Computed values

Formula  Space group  Functional  Result
RuPt  P4/mmm, No. 123  PBEsol+DMFT  Sommerfeld coefficient γ 7.428 mJ/(mol K²)
Y2Ni3Ge  R-3m, No. 166  DFT-r2SCAN  formation energy relative to the convex hull 102 meV/atom; cohesive energy 4.85 eV/atom; electronic DOS g(EF) 0.55 per eV per atom; unrenormalized Sommerfeld coefficient γ0 7.74 mJ/(mol K²); crystal density 7.42 g/cm3
Ni14RhZn  Amm2, No. 38  DFT-r2SCAN  formation energy relative to the convex hull 50 meV/atom; cohesive energy 4.51 eV/atom; electronic DOS g(EF) 1.13 per eV per atom; unrenormalized Sommerfeld coefficient γ0 42.7 mJ/(mol K²); crystal density 9.41 g/cm3
CoTeO4  P21/c  harmonic phonons (r2SCAN, with PBEsol+U's Born charges)  r2SCAN vibrational entropy at 298 K 105.0 J/(mol K); harmonic heat capacity CV at 298 K (r2SCAN) 112.2 J/(mol K); max. phonon frequency at q = 0 (r2SCAN, without NAC) 701 cm^-1; r2SCAN most negative phonon frequency (0 if no imaginary modes) 0 cm^-1; lowest zone-center optical phonon frequency from r2SCAN (imaginary modes shown as negative) 116 cm^-1; mode-averaged phonon frequency ω_avg from the r2SCAN meta-GGA 374 cm^-1